Calculated properties

We ran r2SCAN+rVV10 on Ia-3 Lu2O3(110) on Pm-3m NiAl(110) (remark: this method missed its lab check) and found that its film electronic permittivity (out-of-plane) is 3.93.

When the tetragonal HfO2(101)/1L-HfS2 interface is calculated with r2SCAN+rVV10 (remark: this method missed its lab check), the film electronic permittivity (out-of-plane) is 4.77.

When the rhombohedral Al2O3(0001)/fcc Pt(111) interface, which rearranged is calculated with r2SCAN+rVV10 (remark: this method missed its lab check), the film electronic permittivity (out-of-plane) is 3.09.

We ran r2SCAN+rVV10 on Ia-3 Lu2O3(110) on Im-3m Nb(110) (remark: this method missed its lab check) and found that its film electronic permittivity (out-of-plane) is 3.95.